Calculated properties

CNOF5 [P1] | r2SCAN+rVV10 | net magnetic moment 0.00 μB/formula unit